Cs₃NbTe₄(010) slab (space group #62); r2SCAN+rVV10; E_surf 0.22 J m⁻²
Rb₂InNp₃O₁₂ (space group #12); r²SCAN; net magnetic moment μ 0.00 Bohr magnetons per atom
trigonal CaMg₂As₂ (0001) deposited on trigonal TiS₂ (0001); r2SCAN+rVV10; work per unit area to separate the interface into two free surfaces 0.74 J m⁻²; d_min (film–substrate) 2.48 Å; interface dipole potential -1.92 eV
K₂ZnGeBr₆ (space group #146); r2SCAN+rVV10; electron effective mass mn* (density of states) 0.62 m0; conduction band effective density of states Nc at 300 K 1.2e+19 per cm³; E_CB2 − E_CB1 1.48 eV; mh* 2.8 m0; density of states effective mass of holes 9.5 m0; valence-band effective DOS at 300 K 7.4e+20 per cm³
Rb₂AuInBr₆ (space group #1); r2SCAN+rVV10; formation enthalpy -1.22 eV per atom
CH₃OSCl (space group #14); r2SCAN+rVV10; mean atoms-in-molecules (AIM) charge on C -0.22 e; mean atoms-in-molecules (AIM) charge on H 0.11 e; mean atoms-in-molecules (AIM) charge on O -1.29 e; mean atoms-in-molecules (AIM) charge on S 1.52 e; mean atoms-in-molecules (AIM) charge on Cl -0.34 e
LuSe₂ (space group #12); HSE; calculated smallest direct gap 2.330 eV
ordered KLiSe₀.₅Te₀.₅ (space group #99), under uniaxial strain of +2.4% in the [110] direction; r²SCAN; min. optical phonon freq. at Γ (imag. as negative) 78.75 1/cm; mean high-frequency relative permittivity 3.916; polarization-averaged long-wavelength refractive index 1.979
Ge₇S₃SeTe₃ (space group #1); r²SCAN; calculated gap between the highest occupied and lowest unoccupied levels 0.085 eV
Mg2NiRuGe2 (space group Ibam); r²SCAN; interband imaginary permittivity ε″ at 0.5 eV 54; interband imaginary permittivity ε″ at 0.75 eV 35; interband imaginary permittivity ε″ at 1 eV 22; interband imaginary permittivity ε″ at 1.25 eV 19; interband imaginary permittivity ε″ at 1.5 eV 23; interband imaginary permittivity ε″ at 2 eV 15
MnFeCo2 (space group P4/mmm); r²SCAN; small-sphere absorption in water over the 400–700 nm range 11 μm²/μm³; small-sphere absorption in water over the 700–1350 nm range 4.9 μm²/μm³
low-temperature monoclinic BaBiO3 (space group P21/c); r²SCAN; calculated Eg 0.31 eV